compound	space group	functional	result
rhombohedral NaBiSe2	R-3m	hybrid DFT (HSE06)	unit cell volume (hexagonal axes) 323.0 Å³; number of atoms in the cell 12
LuNi3Ru3P4	Pm	DFT (PBEsol)	conventional cell volume (Z = 1) 140.1 Å³
triclinic CuCd2As2O8	P-1	DFT (PBEsol)	cell volume V (Z = 1) 177.5 Å³; volume per atom 13.65 Å³
LaGe	Cmcm	r2SCAN+rVV10	conventional cell volume 425.1 Å³; number of atoms in the cell 16
cubic Rb2LiInF6	Fm-3m	DFT (r2SCAN)	volume of the conventional unit cell (40 atoms) 588.8 Å³; volume per atom 14.72 Å³
rhombohedral ordered Mg0.75Hg0.25S0.5Se0.5	R3m	SevenNet-0 (machine-learned potential)	unit-cell volume (hexagonal axes) 624.6 Å³; number of atoms in the cell 24
tetragonal Pa3Ge7Si2	P4/mmm	DFT (r2SCAN)	volume of the unit cell (12 atoms) 226.0 Å³
orthorhombic VMoB3	Cmcm	DFT (r2SCAN)	cell volume V 176.0 Å³; number of atoms in the cell 20
Ca3SiO	Pnma	DFT (r2SCAN)	cell volume (20 atoms) 415.2 Å³; volume per atom 20.76 Å³
tetragonal Ti3NbPd2	P4/mmm	PET-OMAD-S (machine-learned potential)	volume of the unit cell (Z = 1) 94.44 Å³
Pd8InAl2	C2/m	DFT (PBEsol)	volume of the conventional unit cell 325.8 Å³; number of formula units Z 2
monoclinic La2NiPdO6	C2/m	r2SCAN+U	volume of the conventional unit cell 244.6 Å³; number of formula units Z 2